Fr<sub>2</sub>LiAmBr<sub>6</sub> [Fm-3m] by r2SCAN+rVV10 -> formation energy from the elements -1.94 eV per atom
Ta-Ge-O glass (cation ratio Ta:Ge = 59:41) by r2SCAN+rVV10 (remark: a learned potential made the glass) -> dens. 6.013 g/cm³, tensile modulus 71.036 GPa, average cation coordination number 5.038, average nearest-neighbor bond length 1.884 Å, per-atom formation energy -2.524 eV per atom
monoclinic HfO2 [P21/c], N on O's site next to Nb on Hf's site by PBE0 (remark: N_O–Nb_Hf(+6) may not be converged) -> (6+/5+) level relative to the valence band maximum 0.83 eV
ordered CdGe<sub>0.5</sub>Si<sub>0.5</sub>As<sub>2</sub> [I-4], As vacancy (V<sub>As</sub>) by r2SCAN+rVV10 with HSE06 band edges -> zero-phonon energy for electron capture at a centre of charge +1 0.59 eV, relaxation energy E<sub>rel</sub> (electron capture, initial charge +1) 0.41 eV
Cs3Y2NpTe6 [C2/m] by DFT-HSE06 -> calculated E<sub>g</sub>^dir 1.92 eV
YZr<sub>2</sub>Ga<sub>9</sub> [P4/mmm], neutral Ga vacancy (V<sub>Ga</sub>) (site 3 of 4), vs. pure elements, 24 atoms/cell by DFT (LDA) -> formation energy E<sub>f</sub> 0.86 eV
ML SnS<sub>2</sub>/TiN(100) by r2SCAN+rVV10 -> unrelaxed interfacial cleavage energy 1.13 J m-2, vertical separation d<sub>z</sub> at the interface 2.70 Å, contact work function 2.90 eV, vacuum level change (sheet-covered minus bare surface) 2.16 eV
Li15Ge4 [I-43d] by DFT-r2SCAN -> λ at the reflectance dip 420 nm, reflectance at the dip 38 %
Y<sub>2</sub>Cu<sub>2</sub>Au [P4/mbm] by DFT-r2SCAN -> Fermi-level DOS projected onto Y 4d orbitals (per eV per Y atom) 1.22, Fermi-level DOS projected onto Cu 3d orbitals (per eV per Cu atom) 0.079, Fermi-level DOS projected onto Au 5d orbitals (per eV per Au atom) 0.057
Zr<sub>4</sub>ZnSi [P4/mcc] by DFT-r2SCAN -> unsigned quadrupole coupling constant (QCC) of Zn 14.9 MHz, highest nuclear quadrupole resonance frequency of zinc 4.48 MHz, V<sub>zz</sub>(Si) 4.68 ×10²¹ V/m², EFG asymmetry (Si) 0.00
CoCuP [P4/nmm] by DFT-r2SCAN -> Fermi-level DOS projected onto Co 3d orbitals (per eV per Co atom) 0.99, Fermi-level DOS projected onto Cu 3d orbitals (per eV per Cu atom) 0.19, Fermi-level DOS projected onto P 3p orbitals (per eV per P atom) 0.45
InAsS<sub>4</sub> [I-4] by DFT (LDA) -> average volume per atom 23.4 Å3/atom